Calculated properties

When Ca2CuLiS2Se (R3m) is calculated with r2SCAN, the cell volume (hexagonal axes) is 421.3 Å³ and the number of atoms in the cell is 21.
When tetragonal S2Si (I-42d) is calculated with PBEsol, the conventional cell volume is 259.9 Å³ and the number of atoms in the cell is 12.
When InI (Cmcm) is calculated with r²SCAN+D4, the volume of the unit cell is 294.2 Å³ and the number of atoms in the cell is 8.
When Ca2ScAlO5 (Ima2) is calculated with PBE, the cell volume (Z = 4) is 466.9 Å³.
When Cl2Fe (P21) is calculated with r²SCAN+rVV10 (remark: not the ground state), the cell volume V (12 atoms) is 252.9 Å³ and the volume per atom is 21.08 Å³.
We ran SG4 on Mg5PdZn (P4/mmm) and found that its cell volume V is 138.7 Å³ and its number of formula units Z is 1.
We ran r2SCAN on LiTi2 (P63/mmc) (remark: doubtful: it relaxed to a cell whose proportions differ from the given one's by over 8%) and found that its cell volume (Z = 2) is 101.5 Å³.
We ran r²SCAN+D3(BJ) on Sn (Pm-3m) and found that its unit cell volume is 28.00 Å³, its number of atoms in the cell is 1 and its volume per atom is 28.00 Å³.
When B4Ge3Mn12Nb12Si5 (P-6) is calculated with r2SCAN, the unit-cell volume is 492.5 Å³, the number of formula units Z is 1 and the volume per atom is 13.68 Å³.
We ran MACE-MPA-0 (machine-learned potential) on ILi (P63mc) and found that its cell volume V is 134.7 Å³ and its number of atoms in the cell is 4.
When CdLiRbS2 (I-4m2) is calculated with HSE06, the cell volume V (Z = 2) is 247.3 Å³.
When wurtzite MgTe (P63mc) is calculated with r²SCAN+rVV10, the unit cell volume is 133.8 Å³, the number of atoms in the cell is 4 and the volume per atom is 33.45 Å³.
When Br2ClInMg (P4/mmm) is calculated with SevenNet-0 (machine-learned potential), the unit cell volume (5 atoms) is 143.1 Å³.
When Al12As8PSb3 (Cm) is calculated with PET-OMAD-S (machine-learned potential), the unit cell volume is 1156 Å³ and the number of atoms in the cell is 48.
When AsCCsY2 (P4mm) is calculated with PET-OMat-S (machine-learned potential), the unit cell volume (5 atoms) is 174.3 Å³.
When PdSeTe (P-3m1) is calculated with rev-vdW-DF2, the conventional cell volume (6 atoms) is 134.1 Å³.